First-principles data

* LiBH4 (Pnma), B and Li on each other's sites, charge: 0: DFT (r2SCAN) (remark: ends as another defect, in which an exchanged atom lies far from the site that it was given) energy to exchange two nearby atoms 2.40 eV
* orthorhombic triiron boride (Pnma), B–Fe antisite pair, charge: 0: DFT (r2SCAN) energy to exchange two nearby atoms 2.44 eV
* ordered CdSe₀.₅S₀.₅ (I-42d), S–Se antisite pair, charge: 0: r2SCAN+rVV10 energy to exchange two nearby atoms 0.02 eV
* GaTi₃C₂ MAX phase, Ga–Ti antisite pair, charge: 0: DFT (r2SCAN) energy to exchange two nearby atoms 4.72 eV